Computed values

HgGa2Se2 in R-3m, holes by HSE06+SOC => Seebeck coefficient (1e+18 cm⁻³ doping, 900 K) 634 μV/K, Seebeck coefficient (1e+19 cm⁻³ doping, 900 K) 436 μV/K, Seebeck coefficient (1e+20 cm⁻³ doping, 900 K) 249 μV/K, Seebeck coefficient (1e+21 cm⁻³ doping, 900 K) 124 μV/K
Ta12WO33 in C2 by r²SCAN => hull distance 0.0 meV atom⁻¹, cohesive energy per atom 7.32 eV/atom, crystal density 7.53 g cm⁻³, DFT+SOC formation energy -3.025 eV/atom
Ag2MnSnTe4 in I-42m by r²SCAN+rVV10 => paramagnetic Curie temperature θp -73 K
Y5GeTe5 in C2/m by r²SCAN+rVV10 => crystal density 5.67 g cm⁻³, ΔE vs. competing phases -4 meV atom⁻¹, cohesive energy per atom 5.07 eV/atom, N(EF) 0.22 per eV per atom
KB3CN2 in Amm2, neutral N vacancy defect by r²SCAN (remark: unsure) => change in net spin moment caused by a single vacancy 0.00 Bohr magnetons
Sc2AsS in P63/mmc by r²SCAN => formation energy from the elements -1.8 eV/atom
Sr4Nb2O9 in P1 by r²SCAN+SOC => magnitude of the valence-band spin splitting 0.00 meV, conduction-band spin splitting Δc 0.00 meV
Mg2Ti2Ir2InAl in P-4m2, +0.5% biaxial strain in the (001) plane by PBEsol => hole eff. mass (directional harmonic avg.) 0.678 m_e, median optical transition energy 2.363 eV, energy relative to the unstrained structure 0.304 meV atom⁻¹, avg. in-plane stress (+ = tension) 0.639 GPa
monoclinic ZrO2 in P21/c, Ge on Zr's site next to Mg on Zr's site by r²SCAN (remark: the host may rearrange around Ge_Zr–Mg_Zr(0)) => transition level (0/2-) above Ev 0.80 eV
Sr3Pd7Pt2 in R-3m by r²SCAN => per-atom electron population of the occupied Pd(4d) states 9.4, DOS-weighted average of E − EF over occupied Pd 4d states -2.63 eV, per-atom electron population of the occupied Pt(5d) states 9.2, DOS-weighted average of E − EF over occupied Pt 5d states -2.51 eV
(110)-oriented TaFe2C surface in I4/mmm by r²SCAN => electron work function 4.5 eV
BaZn3Si in I4mm by MS0 => formation energy from the elements -0.2 eV/atom